DFT results

With r2SCAN+rVV10, we obtain for triclinic C4H12N2O13Sr2 (space group P-1) a shear modulus of 8.0 GPa, a Young's modulus of 21.2 GPa, a Poisson ratio of 0.32, a density of 2.26 g/cm³, a hydrostatic bulk modulus of 15.9 GPa and a universal anisotropy index of 5.2. Calculations on Nb7N9 (space group P3121) with r²SCAN yield a shear modulus of 151 GPa and a Young's modulus of 380 GPa. Calculations on tetragonal CuZn2InSe4 (copper zinc indium selenide) (space group I-4) with r²SCAN yield a shear modulus of 27 GPa and a Young's modulus of 70 GPa. With r²SCAN, we obtain for orthorhombic Th2ZrNbSb2 (thorium zirconium niobium antimonide) (space group Immm) a shear modulus of 42 GPa and a Young's modulus of 112 GPa.